First-principles data

Compound; Symmetry; Method; Result
rhombohedral LaInTe₂; R3̄m; r²SCAN+rVV10; "Bader partial charge averaged over La sites 1.70 e; Bader partial charge averaged over In sites 0.55 e; Bader partial charge averaged over Te sites -1.13 e"
TlScTe2; R-3m; r²SCAN+rVV10; "Bader partial charge averaged over Tl sites 0.49 e; Bader partial charge averaged over Sc sites 1.69 e; Bader partial charge averaged over Te sites -1.09 e"
Y8NiAl3; P63mc; r²SCAN; "Bader partial charge averaged over Y sites 1.25 e; Bader partial charge averaged over Ni sites -2.88 e; Bader partial charge averaged over Al sites -2.38 e"
orthorhombic LiBaLaSe₃; Cmcm; r²SCAN+rVV10; "Bader partial charge averaged over Li sites 0.87 e; Bader partial charge averaged over Ba sites 1.48 e; Bader partial charge averaged over La sites 1.83 e; Bader partial charge averaged over Se sites -1.39 e"
ScFe6Si6; P6/mmm; r²SCAN; "Bader partial charge averaged over Sc sites 1.54 e; Bader partial charge averaged over Fe sites -0.04 e; Bader partial charge averaged over Si sites -0.22 e"
In4Se3S2; C2/m; r²SCAN+rVV10; "Bader partial charge averaged over In sites 1.13 e; Bader partial charge averaged over Se sites -0.87 e; Bader partial charge averaged over S sites -0.95 e"
monoclinic Ni₄Cu₂Zn₃; C2/m; r²SCAN; "Bader partial charge averaged over Ni sites -0.16 e; Bader partial charge averaged over Cu sites -0.04 e; Bader partial charge averaged over Zn sites 0.24 e"
orthorhombic Pd₅PtAl₂; Pbam; r²SCAN; "Bader partial charge averaged over Pd sites -0.52 e; Bader partial charge averaged over Pt sites -1.09 e; Bader partial charge averaged over Al sites 1.85 e"